Computed values

crystal  space group  case  functional  remark  result
Zr0.69Hf0.25La0.06O1.41N0.37 glass  -  -  r²SCAN  a learned potential made the glass  static dielectric constant 23.441
Au(001) coating on BaF2(111) (fluorite structure)  -  -  r2SCAN+rVV10 with HSE06 band edges  -  electron barrier 4.35 eV
TiIrNiZn  I-4m2  -  LDA  -  density of states within about 0.2 eV of the Fermi level 0.378 states/eV per atom; mean Fermi velocity 5.093 10⁵ m/s
InGa4Al2As7  R3m  neutral Al-on-As antisite (site 5 of 7), 42-atom cell  r2SCAN+D3(BJ)  doubtful: the moment doesn't fit the electron count, so bands are partly filled on this k-mesh  net spin moment of the cell 0.993 μB; largest spin moment on one atom 0.124 μB
NaSnP  P6_3mc  -  r2SCAN+rVV10  -  layer strain when freed 2.6 %; layer spacing in the crystal 5.76 Å; shortest contact between layers 3.40 Å
CuWO4  P-1  temp. 300 K  r²SCAN  -  frequency below which heat is carried in 100 nm grains (50%) 64 cm-1; frequency below which heat is carried in 100 nm grains (90%) 251 cm-1
BaInTaO5  C2/c  -  r²SCAN  -  electronic permittivity 4.10; ionic permittivity 35.7; refractive index 2.02; birefringence 0.063; reflectance below the gap 0.115; electronic polarisability 15.2 Å³ per formula unit
Cs2CrIF6  I4/mmm  -  r2SCAN+U  -  net magnetic moment 0.30 μB/atom